DFT results

We ran r²SCAN on a neutral V_Zr center in Zr13Pd11Cu2Pb13 [P1] (Zr-rich chemical potentials) and found that its formation enthalpy is 0.31 eV.

When a neutral In_i center in In4Al3PAs6 [R3m] (pure-element reservoirs, 42-atom supercell) is calculated with LDA (remark: doubtful: it includes the strain energy of another functional's geometry), the formation enthalpy is 2.69 eV.

When a neutral V_P center in NbO(PO4) [Pna21] (P-rich chemical potentials) is calculated with r²SCAN, the formation enthalpy is 11.87 eV.

We ran HSE06 on a neutral V_La center (16-fold site) in La4SbN2 [P21/m] (pure-element reservoirs, 28-atom supercell) (remark: doubtful: it includes the strain energy of another functional's geometry) and found that its formation enthalpy is 2.11 eV.

When a neutral H interstitial in NbPt7 [C2/m] (32-atom cell, Pt-rich) is calculated with HSE06 (remark: doubtful: it includes the strain energy of another functional's geometry), the formation enthalpy is 0.43 eV.

When a neutral V_Al center in TiFeNiAl [F-43m] (pure-element reservoirs, 32-atom supercell) is calculated with PBEsol, the formation enthalpy is 3.68 eV.

When a neutral Sn_Br center (2-fold site) in SnBr2 [P63/m] (36-atom supercell, Sn-rich conditions) is calculated with SevenNet-0 (machine-learned potential) (remark: doubtful: it includes the strain energy of another functional's geometry), the formation enthalpy is 0.61 eV.

We ran r²SCAN on a neutral V_Tl center (next to 5 K, 1 Na and 6 Tl) in K8Na3Tl13 [R-3m] (pure-element reservoirs, 24-atom supercell) and found that its formation enthalpy is 1.11 eV.

We ran vdW-DF3-opt1 on a neutral V_Sr center in SrPd2Au4 [I4/mmm] (pure-element reservoirs, 28-atom supercell) (remark: doubtful: it includes the strain energy of another functional's geometry) and found that its formation enthalpy is 4.25 eV.

We ran PET-OMAD-S (machine-learned potential) on a neutral V_Ba center (18-fold site) in Ba3In3Ga2 [P63/mmc] (pure-element reservoirs, 32-atom supercell) and found that its formation enthalpy is 1.47 eV.

We ran r2SCAN+rVV10 on a neutral V_Y center in YGaS3 [Ama2] (Y-rich chemical potentials) and found that its formation enthalpy is 8.41 eV.

We ran r²SCAN on a neutral V_N center in Ca3Al2N4 [C2/c] (N-rich chemical potentials) and found that its formation enthalpy is 4.80 eV.